TcTa2O7 [I-4m2, No. 119], u: 3.0, double counting: following, bands: r2scan, kelvin: 600 by r2SCAN+DMFT at 600 K with U = 3 eV, paramagnetic => paramagnet's largest lasting local moment along one axis by DMFT 2.55 μB, largest instantaneous local moment along one axis by DMFT 2.80 μB
Sr2FeZnO6 [Fm-3m] by r²SCAN => formation energy -2.08 eV/atom
MoWCSi [Pmm2, No. 25] by PET-MAD-S 1.6 (machine-learned potential) => volume 12.9 Å³/atom
CrScTeO6 [P-31c, No. 163] by r2SCAN+U and HSE06 => highest polar longitudinal frequency 767 cm-1
Ba2AsVN4 [P4mm, No. 99] by GGA-PBEsol => density 6.111 g/cm³, mean distance to the nearest neighbour 2.102 Å, lattice constant a 4.016 Å, lattice constant c 7.691 Å, mean distance from the As site to its 5 nearest neighbours 2.083 Å
strontium stannate [C2/m, No. 12] by r²SCAN => distance to the next valence band 0.16 eV
InGeGaTe3 [I4mm, No. 107], +1% isotropic strain within the (100) plane by r²SCAN (remark: without LO-TO splitting) => highest zone-center phonon 158 cm-1
ordered Mg0.25Hg0.5Zn0.25Te [R3m, No. 160] by HSE => calculated smallest direct gap 0.726 eV
Lu2BaTe4 [Pnma, No. 62] by r2SCAN+rVV10 => electron mass (along b) 0.20 m_e, electron mass (along c) 0.56 m_e, electron mass (along a) 0.97 m_e
PaCeS3 [Pnma, No. 62] by r²SCAN => sizes of spin moments (with spin-orbit coupling, Ce) 1.05 μB, sizes of spin moments (with spin-orbit coupling, Pa) 0.96 μB
Ga2Mo3O12 [Pbcn], neutral O vacancy, O-rich by r²SCAN => formation energy 4.80 eV
Mn3MgTe4 [P-4m2, No. 115] by r2SCAN+rVV10 and PBEsol+U => highest polar longitudinal frequency 296 cm-1
La2TeS2 [P-3m1] by r²SCAN => magnetic moment 0.00 μB/atom
ZnCu2SiTe2S2 [P1, No. 1], temperature: 300 by r2SCAN+rVV10 => lattice thermal conductivity in its best direction at 300 K by the Boltzmann equation in r2SCAN 6.61 W/(m K), mean lattice thermal conductivity with one isotope of each element at 300 K by the Boltzmann equation in r2SCAN 6.42 W/(m K), share of the heat-carrying phonons' scattering that is by four-phonon collisions at 300 K by the Boltzmann equation in r2SCAN 11.1 %, free path beyond which half of the heat is carried at 300 K by the Boltzmann equation in r2SCAN 146.9 nm, lattice thermal conductivity along a at 300 K by the Boltzmann equation in r2SCAN 6.53 W/(m K), lattice thermal conductivity along b at 300 K by the Boltzmann equation in r2SCAN 6.26 W/(m K)
Sn4Ga3CuSr2 [P-4m2, No. 115] by r²SCAN => wavelength (dip in reflectance) 730 nm, reflectance (dip in reflectance) 56 %
BaSiTe3 [P-1, No. 2] by HSE => calculated band gap 1.56 eV
C10H10FeN4O10 [P-1, No. 2], pressurized to 3 GPa by r²SCAN => magnetic moment 0.11 μB/atom
Fm-3m HoS(100) on F-43m GaAs(100), fit 2 by r2SCAN+rVV10 with HSE06 band edges (remark: this method failed a lab check: a barrier's change between two metals on one substrate; 4f levels left out) => electron barrier 0.722 eV, hole barrier 0.584 eV
Hf3P2 [Pnma, No. 62] by r²SCAN => formation energy -1.26 eV/atom
Ho2GaTe [Cmcm] by r2SCAN+rVV10 => bulk modulus 73 GPa
Cs2LiAlCl6 [Fm-3m], at 1 GPa by r2SCAN+D4 => lowest optical phonon at the zone centre (negative if imaginary) 66.35 cm⁻¹, mean electronic relative permittivity 2.958, long-wavelength refractive index (mean over directions) 1.720, birefringence (extraordinary less ordinary index) 0.000
HgCu2SiTe3S [Cm, No. 8] by r2SCAN+rVV10 => lattice thermal conductivity in its best direction at 300 K by the Boltzmann equation in r2SCAN 1.48 W/(m K)
hexagonal WC(10-10)/tetragonal AgGaSe2(110) interface by r2SCAN+rVV10 (remark: this method failed a lab check: work of separation) => work of separation 1.05 J/m²
Sn6STe5 [P-3m1, No. 164], pressurized to 1 GPa by SG4 => lowest optical phonon at the zone centre (negative if imaginary) 35.03 cm⁻¹